Calculated properties

| Crystal | Symmetry | Case | Functional | Remark | Result |
|---|---|---|---|---|---|
| C15H10BF2N3O2 | P-1, no. 2 | - | r²SCAN+rVV10 | - | number of 2p electrons per carbon atom in filled states 2.8; centre of gravity of the occupied C 2p states with respect to the top of the valence band -4.97 eV; number of 1s electrons per hydrogen atom in filled states 0.7; centre of gravity of the occupied H 1s states with respect to the top of the valence band -6.33 eV; number of 2p electrons per boron atom in filled states 1.1; centre of gravity of the occupied B 2p states with respect to the top of the valence band -6.85 eV |
| BaPd2Sb2Zr | P-3m1, no. 164 | - | r²SCAN+SOC | doubtful: it includes the strain energy of another functional's geometry | E_f -0.98 eV/atom |
| Mn4Si4Zr3 | Immm, no. 71 | - | DFT-r2SCAN | - | net magnetization 0.00 μB per atom |
| Cd3SSe2 | Cc, no. 9 | (101) surface | r²SCAN+rVV10 | - | surface energy 0.51 J m⁻² |
| Ag2GaZn8 | C2/m, no. 12 | (100) surface, d_slab = 13.4 Å | HSE12 | - | computed E_gap 0.00 eV |
| Cr3N2 | R-3c, no. 167 | - | DFT-r2SCAN | - | elastic modulus c11 318 GPa; elastic modulus c12 85.8 GPa; elastic modulus c13 120 GPa; elastic modulus c33 363 GPa; elastic modulus c44 121 GPa; elastic modulus c14 -5.2 GPa |
| thortveitite-type In2O7Si2 | - | migration of the In vacancy, ion charge: 3, path: the easiest | HSE06 on a learned potential's paths | - | E_mig 1.95 eV |
| LuHCl | R-3m | - | r²SCAN+rVV10 | - | cell volume per atom 16.8 Å³/atom |